First-principles data

Compound  Space group  System  Method  Remark  Result
TiFeO3  Cmcm  -  HSE06 hybrid DFT  -  theoretical band gap 2.5 eV
AmAsO4  I41/a  -  r2SCAN meta-GGA  -  quadrupole coupling size (O) 8.39 MHz; highest NQR line (O) 2.49 MHz
double perovskite Ba2MgWO6  Fm-3m  Co on Mg's site  r2SCAN with HSE06 band edges  further charges may be stable  transition level above valence band (0/-1) 3.42 eV
Sn2La6CO  Fm-3m  -  r2SCAN meta-GGA  -  states at the Fermi level per eV per atom of its element (La 5d) 0.69; states at the Fermi level per eV per atom of its element (La 4f) 0.11; states at the Fermi level per eV per atom of its element (Sn 5s) 0.013; states at the Fermi level per eV per atom of its element (Sn 5p) 0.24; states at the Fermi level per eV per atom of its element (C 2p) 0.060; states at the Fermi level per eV per atom of its element (O 2p) 0.036